Computed values

We ran r2SCAN+rVV10 and r2SCAN on Ba2Ca2Sb2O [I4/mmm] and found that its strongest infrared line is 260 cm-1, its strongest infrared line's intensity is 1355 km/mol, its total infrared intensity is 3330 km/mol and its highest polar longitudinal frequency is 333 cm-1.
When SrFeBP2O8(OH)2 [No. 15] is calculated with r2SCAN+U and HSE06, the strongest infrared line is 3187 cm-1, the strongest infrared line's intensity is 2929 km/mol, the total infrared intensity is 16922 km/mol and the highest polar longitudinal frequency is 3233 cm-1.